BaAgBiS3 [P21/m] was studied in r2SCAN shifted to the HSE06 gap with spin–orbit coupling, where its index of refraction for a-polarized light (589 nm) equals 3.15, its refractive index at 589 nm normal to the ab plane equals 3.24 and its refractive index for 589 nm light polarised parallel to the b-axis equals 3.38.